DFT results

La<sub>2</sub>SiO<sub>5</sub> [C2/c, monoclinic] was studied in DFT (r2SCAN), where its average linear coefficient of thermal expansion (CTE) at 100 K equals 4.2 ppm/°C, its average linear coefficient of thermal expansion (CTE) at 200 K equals 6.7 ppm/°C, its average linear coefficient of thermal expansion (CTE) at room temperature equals 7.8 ppm/°C, its average linear coefficient of thermal expansion (CTE) at 400 K equals 8.4 ppm/°C, its average linear coefficient of thermal expansion (CTE) at 500 K equals 8.8 ppm/°C and its average linear coefficient of thermal expansion (CTE) at 700 K equals 9.2 ppm/°C. delafossite AgRhO2 [R-3m] was studied in DFT (r2SCAN), where its average linear coefficient of thermal expansion (CTE) at 100 K equals 2.6 ppm/°C, its average linear coefficient of thermal expansion (CTE) at 200 K equals 4.9 ppm/°C, its average linear coefficient of thermal expansion (CTE) at room temperature equals 6.3 ppm/°C, its average linear coefficient of thermal expansion (CTE) at 400 K equals 7.0 ppm/°C, its average linear coefficient of thermal expansion (CTE) at 500 K equals 7.4 ppm/°C and its average linear coefficient of thermal expansion (CTE) at 700 K equals 7.8 ppm/°C. Within DFT (r2SCAN), ZnInGaO<sub>4</sub> (zinc indium gallium oxide) [R3m, rhombohedral] is found to have an average linear coefficient of thermal expansion (CTE) at 1000 K of 7.9 ppm/°C and an average linear coefficient of thermal expansion (CTE) at 1300 K of 8.0 ppm/°C. Within DFT (r2SCAN), SrAl<sub>4</sub>O<sub>7</sub> (strontium aluminum oxide) [C2/c, monoclinic] is found to have an average linear coefficient of thermal expansion (CTE) at 1300 K of 5.8 ppm/°C.